formula, symmetry, method, remark, result
CsFeCrTe3, Cmcm, r2SCAN+rVV10, the magnetic order is undecided, magnetic moment 0.00 μB/formula unit
CaCu2Al3, P6/mmm, r2SCAN meta-GGA, -, magnetic moment 0.00 μB/formula unit
Na2LiBiSb2, P4/mmm, r2SCAN meta-GGA, -, total spin moment 0.00 μB/formula unit
LiMgF3, C2/m, r2SCAN0, -, magnetic moment 0.00 μB/formula unit
HfTiVS6, P312, r2SCAN+rVV10, another spin order may be lower, total spin moment per formula unit 1.00 μB
TiVMn2S8, P-1, r2SCAN+rVV10, another spin order may be lower, net moment per formula unit 7.01 μB
RuB, Cmcm, r2SCAN meta-GGA, -, total spin moment 0.00 μB per formula unit
MgCd3Sb8Si2Br16, P-3m1, r2SCAN+rVV10, -, net magnetic moment per f.u. 0.00 μB
MnScAlS2Se2, P1, TPSS, another spin order may be lower, net magnetic moment 5.00 μB/formula unit
Na2NiGaO4, P2/m, r2SCAN+U, -, magnetic moment 1.00 μB per formula unit
Ti3Pd2PtIn3, P-62m, r2SCAN meta-GGA, another spin order may be lower, magnetic moment 2.25 μB per formula unit
MgCo3Zn2, C2/m, r2SCAN meta-GGA, the magnetic order is undecided, magnetic moment 4.90 μB per formula unit
Mg4Sb2O9, P-3c1, r2SCAN meta-GGA, -, total magnetic moment 0.00 μB/formula unit
Ti6Co16Ge7, Fm-3m, DFT (PBE), -, magnetic moment 0.00 μB per formula unit
SrAl2Sn2, P-3m1, r2SCAN meta-GGA, -, total spin moment 0.00 μB/formula unit
Li5N2H, Imm2, r2SCAN meta-GGA, -, total magnetic moment 0.00 μB/formula unit
RhAg2F8, C2/m, DFT-LDA, other calculations of this phase find no net moment, total magnetic moment 1.43 μB/formula unit
ReW3S7Te, P3m1, SCAN+rVV10, another spin order may be lower, net magnetic moment 0.54 μB/formula unit
Zr2TiAl4Si3, Cmmm, DFT (PBE), -, magnetic moment 0.00 μB per formula unit
Ca2TiVO6, P4/mmm, DFT (PBE), doubtful; another spin order may be lower, net magnetic moment per f.u. 0.58 μB
ZnAl2SiN4, I-4, r2SCAN meta-GGA, -, magnetic moment per formula unit 0.00 μB
SrNiO2, Cmcm, r2SCAN+U, -, total magnetic moment per formula unit 0.00 μB
NbMnB4, Pmmm, LDA (VWN), -, total spin moment per formula unit 0.00 μB
Na2ScAgBi2, P-4m2, r2SCAN+rVV10, -, total magnetic moment 0.00 μB/formula unit